| Formula | Space group | Method | Volume [Å³ per atom] |
|---|---|---|---|
| Co2PdTa4Se12 | C2/m | r2SCAN+rVV10 | 21.4 |
| V<sub>3</sub>CrW<sub>2</sub> | Amm2, no. 38 | WC | 13.6 |
| MoCoPt<sub>2</sub> | Pmmn, no. 59 | r²SCAN | 14.2 |
| Ca<sub>3</sub>Y<sub>2</sub>Hf<sub>7</sub>Al<sub>2</sub>Te<sub>5</sub> | I4/mmm, no. 139 | PBEsol | 24.6 |
| C2H6Ca | P21/c | rVV10 | 9.2 |
| Ba<sub>2</sub>Ag<sub>3</sub>P<sub>4</sub> | Ibam, no. 72 | r²SCAN | 23.0 |
| In<sub>2</sub>GaAlAs<sub>4</sub> | Cm, no. 8 | r²SCAN | 25.6 |
| SrMnSi<sub>2</sub>O<sub>6</sub> | C2/c, no. 15 | r2SCAN+U | 12.1 |